Na2Sc2TiSe6 (sodium scandium titanium selenide) (C2/m) by r2SCAN -> energy above hull 26 meV/atom, cohesive energy 4.40 eV/atom, density 4.13 g/cm³
KCeI4 (C2/m) by r2SCAN+rVV10 -> energy above hull 65 meV/atom, cohesive energy 3.47 eV/atom, density 4.12 g/cm³, formation energy with spin-orbit coupling -1.608 eV/atom